Simulation summary

Within r²SCAN, Cu₄Au (space group I4/m) is found to have an ω_p of 8.04 eV, a r.m.s. Fermi speed of 10.6 ×10⁵ m/s, a bulk resistivity × electron mean free path of 8.24 ×10⁻¹⁶ Ω m², a minimum plasma frequency of 7.83 eV, a maximum Drude plasma frequency of 8.15 eV and a resistivity–mean free path product along the best axis of 7.97 ×10⁻¹⁶ Ω m².